- Ca5Ir19P12 (space group P-62m): DFT (r2SCAN) Re ε_r at 633 nm wavelength 9.9, imaginary permittivity ε″ at 633 nm 16
- Bi4Ba2Sb (space group I4/mmm, #139): r2SCAN+rVV10 Re ε_r at 633 nm wavelength -13, imaginary permittivity ε″ at 633 nm 7.1
- BaCu4As2 (space group Cmmm): DFT (r2SCAN) Re ε_r at 633 nm wavelength 6.0, imaginary permittivity ε″ at 633 nm 11
- Ca2PtAu3Al4 (space group P-4m2): DFT (r2SCAN) Re ε_r at 633 nm wavelength -12, imaginary permittivity ε″ at 633 nm 12
- In3TaTi4 (space group I4/mmm, #139): DFT (r2SCAN) Re ε_r at 633 nm wavelength 0.67, imaginary permittivity ε″ at 633 nm 27
- V2CrO6 (space group P42/mnm, #136): r2SCAN+U Re ε_r at 633 nm wavelength 5.3, imaginary permittivity ε″ at 633 nm 4.9
- Ag4SrAs2 (space group R-3m, #166): DFT (r2SCAN) Re ε_r at 633 nm wavelength 16, imaginary permittivity ε″ at 633 nm 20
- AlZn2AuBa (space group I4mm, #107): DFT (r2SCAN) Re ε_r at 633 nm wavelength -16, imaginary permittivity ε″ at 633 nm 20
- Rh2PdZn9 (space group P4/mmm): DFT (r2SCAN) Re ε_r at 633 nm wavelength -8.6, imaginary permittivity ε″ at 633 nm 7.1
- TiAcAsO2 (space group Cmcm, #63): DFT (r2SCAN) Re ε_r at 633 nm wavelength 8.2, imaginary permittivity ε″ at 633 nm 6.3
- RuTiBaP2 (space group I-4m2, #119): DFT (r2SCAN) Re ε_r at 633 nm wavelength 2.2, imaginary permittivity ε″ at 633 nm 15
- IrSc3Ge3 (space group Cmcm, #63): DFT (r2SCAN) Re ε_r at 633 nm wavelength 4.3, imaginary permittivity ε″ at 633 nm 15
- SnSc2Te (space group I41/amd, #141): r2SCAN+rVV10 Re ε_r at 633 nm wavelength 5.0, imaginary permittivity ε″ at 633 nm 15
- AuNiTi (space group I4mm, #107): DFT (r2SCAN) Re ε_r at 633 nm wavelength 17, imaginary permittivity ε″ at 633 nm 20
- ScB12 (scandium dodecaboride) (space group Fm-3m, #225): DFT (r2SCAN) Re ε_r at 633 nm wavelength 9.5, imaginary permittivity ε″ at 633 nm 5.9
- L12 Pt3Mn (space group Pm-3m, #221): DFT (r2SCAN) Re ε_r at 633 nm wavelength -3.6, imaginary permittivity ε″ at 633 nm 22
- InPd2S3 (space group P-3m1, #164): DFT (r2SCAN) Re ε_r at 633 nm wavelength 5.9, imaginary permittivity ε″ at 633 nm 12
- Zn4Pd3Rh (space group Pmmm, #47): DFT (r2SCAN) Re ε_r at 633 nm wavelength -5.7, imaginary permittivity ε″ at 633 nm 15
- YbSr4F10 (space group I4/mmm, #139): DFT (r2SCAN) Re ε_r at 633 nm wavelength 2.1, imaginary permittivity ε″ at 633 nm 0.60
- Pt4Pd2Ca2P (space group I4/mmm, #139): DFT (r2SCAN) Re ε_r at 633 nm wavelength 0.22, imaginary permittivity ε″ at 633 nm 17
- La4SiTe2S (space group P2/m, #10): r2SCAN+rVV10 Re ε_r at 633 nm wavelength 4.2, imaginary permittivity ε″ at 633 nm 5.7
- Cr2Mo3V7 (space group I4/mmm, #139): DFT (r2SCAN) Re ε_r at 633 nm wavelength 2.8, imaginary permittivity ε″ at 633 nm 29
- Nb3As (space group P42/n, #86): DFT (r2SCAN) Re ε_r at 633 nm wavelength 0.42, imaginary permittivity ε″ at 633 nm 26
- PdCsH3 (space group P63/mmc, #194): DFT (r2SCAN) Re ε_r at 633 nm wavelength 0.54, imaginary permittivity ε″ at 633 nm 0.32
- La2Mg4PdCu (space group Amm2): DFT (r2SCAN) Re ε_r at 633 nm wavelength -10, imaginary permittivity ε″ at 633 nm 22
- Mg8Pt (space group I4/mmm): DFT (r2SCAN) Re ε_r at 633 nm wavelength -26, imaginary permittivity ε″ at 633 nm 22
- SnIrLu (space group P-62m, #189): DFT (r2SCAN) Re ε_r at 633 nm wavelength 6.8, imaginary permittivity ε″ at 633 nm 9.7
- PtNi2Mg8 (space group C2/m, #12): DFT (r2SCAN) Re ε_r at 633 nm wavelength -10, imaginary permittivity ε″ at 633 nm 21
- AgY2Ge3 (space group Fmmm, #69): DFT (r2SCAN) Re ε_r at 633 nm wavelength 5.0, imaginary permittivity ε″ at 633 nm 24
- gamma-Nb4N3 (space group I4/mmm): DFT (r2SCAN) Re ε_r at 633 nm wavelength -6.6, imaginary permittivity ε″ at 633 nm 30
- GaZn9Ag2 (space group P4/mmm, #123): DFT (r2SCAN) Re ε_r at 633 nm wavelength -32, imaginary permittivity ε″ at 633 nm 11
- In3CuCa2 (space group Cm, #8): DFT (r2SCAN) Re ε_r at 633 nm wavelength -4.9, imaginary permittivity ε″ at 633 nm 24